DFT results

Compound  Space group  Functional  Result
MnFe3N4  Pc, No. 7  PBEsol  unit cell volume (Z = 2) 146.6 Å³
Sn2SiGeSe8  P-1, No. 2  PET-OMat-S+D3(BJ) (machine-learned potential)  unit cell volume 287.0 Å³; number of formula units Z 1; volume per atom 23.91 Å³
CsZnTlF4  I4mm  PBEsol  unit cell volume 251.5 Å³; number of formula units Z 2
LiBaI3  Imma, No. 74  r2SCAN+rVV10  unit cell volume 735.6 Å³; number of formula units Z 4
YAgS2  P2_12_12_1, No. 19  PBEsol  unit cell volume (16 atoms) 339.3 Å³
AgCu2SbTe4  I-4, No. 82  r2SCAN+rVV10  unit cell volume 465.1 Å³; number of atoms in the cell 16; volume per atom 29.07 Å³
SnPbC3Si3  Pm  HSE06  unit cell volume 126.0 Å³; number of atoms in the cell 8; volume per atom 15.75 Å³
LaGd3Cd12  P-6m2, No. 187  MACE-MPA-0 (machine-learned potential)  unit cell volume 403.3 Å³; number of atoms in the cell 16
InGaTe2  Pm, No. 6  PET-OMAD-S+D3(BJ) (machine-learned potential)  unit cell volume (8 atoms) 240.9 Å³
MgAl2Se2S2  R-3m, No. 166  r2SCAN+rVV10  unit cell volume (hexagonal axes) 470.8 Å³; number of formula units Z 3
ZrNbVN  P4mm, No. 99  SevenNet-l3i5 (machine-learned potential)  unit cell volume 116.9 Å³; number of atoms in the cell 8; volume per atom 14.61 Å³
Ta3WO8  C2/m, No. 12  PBE  unit cell volume (Z = 2) 283.1 Å³